Computed values

We ran DFT-PBE on tetragonal ZrHfSiGeO8 (I-4, #82) and found that its unit cell volume (24 atoms) is 247.7 Å³ and its volume per atom is 10.32 Å³. We ran DFT-r2SCAN on Lu3ScS8 (P1) and found that its unit cell volume (Z = 1) is 253.5 Å³ and its volume per atom is 21.13 Å³. We ran WC on tetragonal AlCu2BSe4 (I-4, #82) and found that its cell volume is 303.6 Å³, its number of formula units Z is 2 and its volume per atom is 18.98 Å³. When orthorhombic SnSiO4 (Cmmm, #65) is calculated with DFT-PBEsol, the conventional cell volume is 119.5 Å³, the number of atoms in the cell is 12 and the volume per atom is 9.960 Å³. We ran DFT-PBEsol on Mg4SnGeSi2N8 (P1) and found that its unit cell volume is 187.3 Å³ and its number of formula units Z is 1. We ran DFT-r2SCAN on K3H2F (Immm) and found that its cell volume V (Z = 2) is 252.0 Å³. We ran DFT-r2SCAN on rhombohedral Hg6Pd (R-3m, #166) and found that its cell volume V (hexagonal axes, Z = 3) is 606.3 Å³. We ran DFT-PBEsol on rhombohedral PdRh (R-3m, #166) and found that its cell volume V (hexagonal axes, Z = 3) is 84.06 Å³.